Simulation summary

O9 Ti3 V2 (space group C2/c) (evaluated at temperature T = 600 K) was studied in r²SCAN+U, where its cubic forces at classical thermal displacements percent of harmonic equals 21, its four phonon percent of heat carrying phonons scattering equals 12 and its tunnelling percent of conductivity equals 36.